Simulation summary

[r2SCAN+U+rVV10] CrMoF7 in C222_1: volume of the unit cell (36 atoms) = 429.1 Å³
[r2SCAN+D4] AlCl3 in C2/m: volume of the unit cell = 357.9 Å³, number of formula units Z = 4, volume per atom = 22.37 Å³
[r2SCAN+D3(BJ)] AgBr4 in C2/m: volume of the unit cell = 676.4 Å³, number of atoms in the cell = 20, volume per atom = 33.82 Å³
[SevenNet-0 (machine-learned potential)] Tl2PtIBr5 in I4mm: volume of the unit cell (Z = 2) = 615.3 Å³